Computed values

Formula	Space group	Method	Intensity reflection coefficient at 450 nm [%]	Intensity reflection coefficient at 550 nm [%]	Intensity reflection coefficient at 633 nm [%]	Intensity reflection coefficient at 650 nm [%]
Ba-Pt-In-Sn compound Ba<sub>2</sub>Pt<sub>4</sub>InSn	P-3m1, trigonal	DFT (r2SCAN)	38	48	55	56
Mg2RhAu	P4/mmm	DFT (r2SCAN)	50	67	74	75